DFT results

r2SCAN+rVV10 gives InCr2V2Te8 (Imm2) a formation energy of -0.46 eV atom⁻¹.
SOGGA11 predicts that In3GaSb4 (I-42m) has a formation energy of 0.04 eV atom⁻¹.